First-principles data

r2SCAN meta-GGA predicts that Sr2RhIrSn4 [Amm2] has a permittivity at 633 nm (ε1) of 0.33 and a permittivity at 633 nm (ε2) of 12.
r2SCAN meta-GGA predicts that Pd8SnGe2 [Immm] has a permittivity at 633 nm (ε1) of -7.2 and a permittivity at 633 nm (ε2) of 20.
r²SCAN+rVV10 gives MgSnP [C2/m] a permittivity at 633 nm (ε1) of 11 and a permittivity at 633 nm (ε2) of 5.4.
r2SCAN meta-GGA gives ZrPd3Au3 [P6_3/m] a permittivity at 633 nm (ε1) of -2.4 and a permittivity at 633 nm (ε2) of 24.
r²SCAN+rVV10 gives La4Bi2SbTe [P2/m] a permittivity at 633 nm (ε1) of 10 and a permittivity at 633 nm (ε2) of 9.4.
r2SCAN meta-GGA predicts that Y2ScCBi [P4/mmm] has a permittivity at 633 nm (ε1) of 0.15 and a permittivity at 633 nm (ε2) of 8.5.
r2SCAN meta-GGA gives TaNi12Ge3 [P4/mmm] a permittivity at 633 nm (ε1) of -12 and a permittivity at 633 nm (ε2) of 28.
r2SCAN meta-GGA predicts that Mg4Pt5Ga [P4/mmm] has a permittivity at 633 nm (ε1) of -7.9 and a permittivity at 633 nm (ε2) of 16.
r2SCAN meta-GGA gives MnPd5Sb [P4/mmm] a permittivity at 633 nm (ε1) of -7.2 and a permittivity at 633 nm (ε2) of 26.
r2SCAN meta-GGA predicts that YAu3Al7 [R-3c] has a permittivity at 633 nm (ε1) of 7.7 and a permittivity at 633 nm (ε2) of 33.
r2SCAN meta-GGA predicts that BaSrZn [I4mm] has a permittivity at 633 nm (ε1) of -8.7 and a permittivity at 633 nm (ε2) of 12.
r2SCAN meta-GGA gives La2Pt3P [Fmmm] a permittivity at 633 nm (ε1) of -1.3 and a permittivity at 633 nm (ε2) of 19.
r2SCAN meta-GGA predicts that Co2NiPt [I-4m2] has a permittivity at 633 nm (ε1) of -8.7 and a permittivity at 633 nm (ε2) of 25.
r²SCAN+rVV10 gives Pt3Te8 [R-3] a permittivity at 633 nm (ε1) of -5.0 and a permittivity at 633 nm (ε2) of 18.
r2SCAN meta-GGA predicts that Ti5Si2Bi [I4/mcm] has a permittivity at 633 nm (ε1) of 4.8 and a permittivity at 633 nm (ε2) of 18.
r2SCAN meta-GGA predicts that Li4RhH6 [R-3c] has a permittivity at 633 nm (ε1) of -2.4 and a permittivity at 633 nm (ε2) of 0.72.
r²SCAN+rVV10 gives AgGa2Te4 [P-42m] a permittivity at 633 nm (ε1) of 6.7 and a permittivity at 633 nm (ε2) of 2.9.
r2SCAN meta-GGA predicts that CaCu2GaSi [Imm2] has a permittivity at 633 nm (ε1) of 1.8 and a permittivity at 633 nm (ε2) of 14.
r2SCAN meta-GGA predicts that MgPd5Zn6 [Immm] has a permittivity at 633 nm (ε1) of -11 and a permittivity at 633 nm (ε2) of 7.4.
r2SCAN meta-GGA predicts that Sr3In2Sn3 [Cmcm] has a permittivity at 633 nm (ε1) of 9.9 and a permittivity at 633 nm (ε2) of 25.
r2SCAN meta-GGA predicts that LiMnNiGe [F-43m] has a permittivity at 633 nm (ε1) of 8.8 and a permittivity at 633 nm (ε2) of 11.
r2SCAN meta-GGA gives Ag4Zn5 [I4/mmm] a permittivity at 633 nm (ε1) of -19 and a permittivity at 633 nm (ε2) of 13.
r2SCAN meta-GGA predicts that MgPd3Al2 [P4/mmm] has a permittivity at 633 nm (ε1) of -9.7 and a permittivity at 633 nm (ε2) of 4.1.
r2SCAN meta-GGA predicts that Ag9Au2Sb [P4/mmm] has a permittivity at 633 nm (ε1) of -14 and a permittivity at 633 nm (ε2) of 6.0.